compound	symmetry	theory	result
Ba2CoZnN	P4/mmm	SevenNet-l3i5 (machine-learned potential)	G_VRH 24.53 GPa; modulus of elasticity (Hill average) 61.79 GPa; second-order elastic constant C11 71.13 GPa; second-order elastic constant C12 11.99 GPa; second-order elastic constant C13 14.73 GPa; second-order elastic constant C33 202.4 GPa
ZrRuGa	#74	PET-OMat-S (machine-learned potential)	G_VRH 47.99 GPa; modulus of elasticity (Hill average) 129.9 GPa; Poisson's ratio (Hill) 0.354; polycrystalline longitudinal sound velocity 4.959 km/s; polycrystalline shear wave velocity 2.360 km/s; Debye temperature from elastic constants 308.4 K
LaYCu2	#123	PET-OMat-S (machine-learned potential)	G_VRH 24.08 GPa; modulus of elasticity (Hill average) 63.87 GPa; second-order elastic constant C11 86.43 GPa; second-order elastic constant C12 47.05 GPa; second-order elastic constant C13 46.58 GPa; second-order elastic constant C33 98.70 GPa